Simulation summary

crystal  symmetry  theory  result
KScTeS  R3m  r2SCAN+rVV10  unit cell volume (hexagonal axes) 324.2 Å³; number of atoms in the cell 12
K3Mo2O7Br  P63/mmc  r²SCAN  cell volume 486.7 Å³; number of formula units Z 2; volume per atom 18.72 Å³
BaSrTlTaO6  F-43m  r2SCAN+D3(BJ)-ATM  cell volume (Z = 4) 583.3 Å³; volume per atom 14.58 Å³
MgSnO3 (magnesium metastannate)  R3c  vdW-DF-cx  cell volume V (hexagonal axes, 30 atoms) 337.8 Å³